DFT results

According to DFT (r2SCAN), Mg5RhAu2 in Pbam has a D(EF) of 0.28 per eV per atom.

According to DFT (r2SCAN), Ag4Mg3Ge in I4/mmm has a D(EF) of 0.22 per eV per atom.

According to DFT (r2SCAN), IrTi3O in I4/mcm has a D(EF) of 0.54 per eV per atom.

According to DFT (r2SCAN), SrBa5 in Cm has a D(EF) of 0.38 per eV per atom.

According to DFT (r2SCAN), RhTiSi in Pnma has a D(EF) of 0.84 per eV per atom.

According to DFT (r2SCAN), Ce2CmN3 in Immm has a D(EF) of 0.62 per eV per atom.

According to DFT (r2SCAN), Al10Ir2Y in Cmcm has a D(EF) of 0.30 per eV per atom.

At the DFT (r2SCAN) level, MgHfPd2Cu2Al2 in P-4m2 shows a D(EF) of 0.38 per eV per atom.

At the DFT (r2SCAN) level, Cu3Ir2 in R-3m shows a D(EF) of 0.71 per eV per atom.

According to DFT (r2SCAN), InPd9V2 in P4/mmm has a D(EF) of 0.53 per eV per atom.

According to DFT (r2SCAN), Ru5Mg3P4 in Pm has a D(EF) of 0.46 per eV per atom.

At the DFT (r2SCAN) level, Sc3Co8In in P3m1 shows a D(EF) of 0.91 per eV per atom.

According to DFT (r2SCAN), TiRh3 in P63/mmc has a D(EF) of 0.76 per eV per atom.

At the DFT (r2SCAN) level, CaY5Pd6 in Immm shows a D(EF) of 0.51 per eV per atom.

At the DFT (r2SCAN) level, AlZn2AuBa in Imm2 shows a D(EF) of 0.53 per eV per atom.